Calculated properties

crystal	theory	γ_s [J m-2]	work function Φ [eV]
NiAs-type titanium monoarsenide	r2SCAN, for its lowest face	1.29	4.69